Calculations on SnZrHf4N8 in Amm2 with PBEsol yield a maximum zone-centre vibrational frequency of the computational cell of 728.5 cm^-1.
With HSE06, we obtain for IrCaSr3O6 in R-3c a calculated direct band gap of 1.41 eV.
Calculations on Np3Li2NaS6 in C2/m with r2SCAN shifted to the HSE06 gap yield a long-wavelength index of refraction of 2.75, a high-frequency relative permittivity of 7.58, an index of refraction at 589 nm of 2.71, a long-wavelength birefringence of 0.708, a birefringence at a wavelength of 589 nm of 0.474 and an absorption threshold for vertical transitions at α = 1 μm⁻¹ of 1.18 eV.
Calculations on holes in YBaGe4N7 in P63mc with HSE06 with spin–orbit coupling yield a largest ratio of power factor to scattering time at room temperature of 20 ×10¹⁰ W/(m K² s), a largest ratio of power factor to scattering time at 600 K of 30 ×10¹⁰ W/(m K² s) and a largest ratio of power factor to scattering time at 900 K of 37 ×10¹⁰ W/(m K² s).
With r²SCAN, we obtain for Ga3Cs3Sb2AsH3 in R3 (remark: doubtful) a hole conductivity effective mass (directional harmonic mean) of 0.150 m_0.
Calculations on interstitial calcium in a-N40O20Si40 (site-averaged) with r²SCAN (remark: the same calculation in HSE06 failed its lab check in oxides; a learned potential made the glass) yield a (+/2+) CTL above the VBM of 1.94 eV, a (0/+) CTL above the VBM of 2.21 eV and a (0/2+) CTL above the VBM of 2.07 eV.
Calculations on the (012) surface of Sn2TeSe in Pmc21 with r2SCAN+rVV10 yield a surface energy γ of 0.34 J/m².
Calculations on Ga3Al3B2Sb8 in R3m with PET-MAD-S 1.6 (machine-learned potential) yield a bulk modulus B0 of 57 GPa.